DFT results

| crystal | space group | functional | theoretical lowest direct band gap minus fundamental band gap from the optimally tuned hybrid [eV] |
|---|---|---|---|
| CuAlTe2 | I-42d | an optimally tuned hybrid (PBE-based, with a spin-orbit correction) | 0.00 |